First-principles data

Compound, Space group, Theory, Result
ScPtAl, Pnma, r2SCAN, unit cell volume 209.5 Å³; number of atoms in the cell 12; volume per atom 17.46 Å³
TlSn2Br5, Pna21, r2SCAN+rVV10, cell volume 1020 Å³; number of atoms in the cell 32
GaSbO₄, P3₁21, PBE+D3(BJ), volume of the unit cell (Z = 3) 275.3 Å³
Zr₂N, P3̄m1, TM, unit cell volume (Z = 1) 48.77 Å³
SrCu₂O₃, Cmmm, RPBE, unit cell volume (Z = 2) 173.1 Å³
Mo₅P₄S, Amm2, r2SCAN, unit-cell volume 288.8 Å³; number of atoms in the cell 20
CuGaSTe, P3̄m1, rVV10, unit cell volume 193.6 Å³; number of atoms in the cell 8; volume per atom 24.20 Å³
Mn4AsTe3, P-43m, r2SCAN, cell volume (Z = 1) 233.8 Å³
AgCoCl₄, P1̄, r2SCAN+rVV10, unit cell volume 242.4 Å³; number of atoms in the cell 12; volume per atom 20.20 Å³
LiB₃N, P3̄m1, r2SCAN, cell volume (Z = 2) 78.80 Å³; volume per atom 7.880 Å³
ScNiRhIn, F4̄3m, r2SCAN, cell volume V 254.1 Å³; number of atoms in the cell 16
Lu₃GaO₆, Cmc2₁, r2SCAN, unit-cell volume 500.0 Å³; number of atoms in the cell 40
Pd4AuCuSn2, Pmmm, LDA, unit cell volume (Z = 1) 124.3 Å³
La₄BiSbO₄, Cmmm, MS-PBEl, cell volume V 468.5 Å³; number of atoms in the cell 20
MnPdPtNi, Pmmm, PBE, volume of the unit cell (Z = 1) 55.57 Å³
AgHg₂GaS₄, I4̄2m, r2SCAN, volume of the conventional unit cell (Z = 2) 379.6 Å³; volume per atom 23.72 Å³